Computed values

formula	symmetry	system	method	remark	result
monoclinic ordered Ge₀.₈₇₅Si₀.₁₂₅	#8	+4.5% shear strain between [100] and [010]	MS-PBEl	-	computed band gap 0.25 eV
monoclinic Sc₅Se₈	#12	-	r2SCAN+rVV10	-	mean Bader atomic volume of scandium 10.6 Å³; mean Bader atomic volume of selenium 33.1 Å³
monoclinic BaW₁₆O₄₂(P₂O₇)₂	#12	-	r2SCAN+U	-	orbital-resolved DOS at EF for Ba 5d (eV⁻¹ per Ba atom) 0.002; orbital-resolved DOS at EF for W 5d (eV⁻¹ per W atom) 0.42; orbital-resolved DOS at EF for P 3p (eV⁻¹ per P atom) 0.003; orbital-resolved DOS at EF for O 2p (eV⁻¹ per O atom) 0.024
Y2Rh3ZnSi4	P-4m2	-	r2SCAN meta-GGA	-	ΔHf -0.94 eV per atom
cubic HfNiPtAl	#216	-	r2SCAN meta-GGA	-	unscreened Drude ħω_p 4.83 eV; lowest plasmon energy 16.28 eV; solar absorptivity of the opaque material 46 %; VLT (10 nm film) 35 %; mean ε2 over 800–2500 nm (interband only, no Drude term) 30
triclinic C₃₂H₃₆FeN₄	#2	-	r2SCAN+rVV10	-	site-projected magnetic moment of Fe 1.76 μB
tetragonal LaAsO₄	#141	-	HSE06 hybrid DFT	-	volume per atom 14.9 Å^3/atom
orthorhombic CsBi₂CuS₄	#36	-	r2SCAN+rVV10 shifted to the HSE06 gap	-	long-wavelength index of refraction 3.19; optical permittivity ε_opt 10.2; refractive index at a wavelength of 589 nm 4.03; double refraction at long wavelengths 0.216; birefringence (λ = 589 nm) 0.814; direct-transition absorption onset at α = 1 × 10⁴ cm⁻¹ 1.33 eV
trigonal Li₂UF₆	#162	-	r2SCAN+U	-	energy separation to the next valence band of the same spin 0.07 eV
La4RuIn	F-43m	-	r2SCAN meta-GGA	-	bulk modulus B0 51 GPa
tetragonal Ba₂Hg	#139	-	DFT (PBEsol)	-	softest optical mode frequency at q = 0 (negative if unstable) 58.14 cm⁻¹
hexagonal Ni₃InSn₅	#191	-	r2SCAN meta-GGA	-	D(EF) with spin-orbit interaction 0.62 per eV per atom
monoclinic C₄H₁₂AlN	#14	-	r2SCAN+rVV10	-	mean atoms-in-molecules (AIM) charge on N -1.59 e; mean atoms-in-molecules (AIM) charge on H -0.11 e; mean atoms-in-molecules (AIM) charge on Al 2.36 e; mean atoms-in-molecules (AIM) charge on C 0.14 e
triclinic C₁₂H₆N₄	#2	-	r2SCAN+rVV10	-	pressure derivative of the band gap -76.0 meV/GPa; computed volume deformation potential of the band gap aV 0.84 eV; computed V(∂Eg^dir/∂V) 0.61 eV; bulk modulus (K) 11.0 GPa
melt-quenched amorphous aluminum boron barium silicon oxide (Al₀.₄₅B₀.₂₅Ba₀.₂₁Si₀.₀₉O₁.₄₄)	-	-	r2SCAN with HSE06's shift	a learned potential made the glass	computed Tauc gap 6.151 eV; refractive index (633 nm) 1.622
triclinic ordered Al₂SiSe₀.₅S₀.₅	#1	-	PET-OMAD-S (machine-learned potential)	-	transverse wave speed cT in a polycrystalline solid 3.379 km s⁻¹; ΘD (elastic) 397.9 K
Sr2NiWO6	C2/m	-	r2SCAN+U	-	number of 3d electrons per nickel atom in filled states 8.2; normalized first moment of the occupied Ni 3d projected density of states about the VBM -2.31 eV; number of 5d electrons per tungsten atom in filled states 3.0; normalized first moment of the occupied W 5d projected density of states about the VBM -4.35 eV; number of 2p electrons per oxygen atom in filled states 5.1; normalized first moment of the occupied O 2p projected density of states about the VBM -2.34 eV
tetragonal BaTe₃	#113	-	r2SCAN meta-GGA	-	theoretical density 5.96 g/cm3; energy above the convex hull of competing phases 6 meV atom⁻¹; crystal binding energy relative to isolated atoms 3.28 eV per atom
triclinic IrTe₂	#2	-	r2SCAN+rVV10	-	C24 -11.8 GPa; C25 -0.6 GPa; C26 -1.2 GPa; C34 -25.0 GPa; C35 -2.1 GPa; C36 -1.0 GPa
Rb2MoF6	P-3m1	on the lattice of Cs2MoF6	HSE06 hybrid DFT	-	magnetic moment per atom 0.22 μ_B/atom
rhombohedral Sr₂Pd₂Cu₁₅	#166	-	r2SCAN meta-GGA	-	plasma energy 4.91 eV; rms band velocity at the Fermi level 6.54 ×10⁵ m/s; figure of merit ρ0λ 14.0 ×10⁻¹⁶ Ω m²; lowest free-carrier plasma energy 4.59 eV; plasma frequency along the direction where it is highest 5.48 eV; ρλ product along the best axis 11.7 ×10⁻¹⁶ Ω m²
hexagonal ZrO	#189	-	BLYP	-	softest optical mode frequency at q = 0 (negative if unstable) 171.5 cm⁻¹
monoclinic SiH₃F	#14	+0.75% shear strain between [001] and [010]	HSE06+BSE	-	lowest direct exciton binding energy 2.458 eV; energy of the lowest optically active exciton 5.294 eV; n_BSE(589 nm) 1.596
monoclinic ordered BaSb₀.₅As₀.₅	#8	-	r2SCAN+rVV10	-	abs(CQ) for As 211 MHz; highest As NQR frequency 105 MHz
monoclinic YCuAg	#14	-	r2SCAN meta-GGA	-	orbital-resolved DOS at EF for Y 4d (eV⁻¹ per Y atom) 1.15; orbital-resolved DOS at EF for Cu 3d (eV⁻¹ per Cu atom) 0.10; orbital-resolved DOS at EF for Ag 4d (eV⁻¹ per Ag atom) 0.043
monoclinic ordered LiSrAs₀.₇₅P₀.₂₅	#6	-	DFT (PBEsol)	-	volume per atom 22.2 Å^3/atom
trigonal Pr₅GdO₈	#156	-	r2SCAN meta-GGA	-	rigidity modulus 37 GPa; Young's modulus 99 GPa
tetragonal MgIn₂GeN₄	#121	In 3d5/2 core level	HSE06 hybrid DFT	-	binding energy relative to the valence band maximum 439.92 eV
tetragonal CaHBr	#129	holes	r2SCAN + spin-orbit coupling	-	peak τ-scaled power factor σS²/τ at 300 K under the constraint abs(S) ≥ 100 μV K⁻¹ 5.9 ×10¹⁰ W/(m K² s)
tetragonal La₂NiRh₃As₄	#115	-	r2SCAN meta-GGA	-	plasma energy 3.37 eV; rms band velocity at the Fermi level 3.61 ×10⁵ m/s; figure of merit ρ0λ 16.6 ×10⁻¹⁶ Ω m²; lowest free-carrier plasma energy 2.11 eV; plasma frequency along the direction where it is highest 3.85 eV; ρλ product along the best axis 13.1 ×10⁻¹⁶ Ω m²
θ-Al2O3	C2/m	Mg on Al's site next to a vacancy of O	HSE06 hybrid DFT	-	binding energy (EF at the VBM, energy released on pairing) 0.56 eV; binding energy (EF at midgap, energy released on pairing) 1.30 eV; binding energy (EF at the CBM, energy released on pairing) 0.33 eV; binding energy (neutral defects, energy released on pairing) 3.35 eV
monoclinic VMo₂	#11	-	DFT-LDA	-	density of states N(E) averaged over approximately EF ± 0.2 eV 0.631 states/eV per atom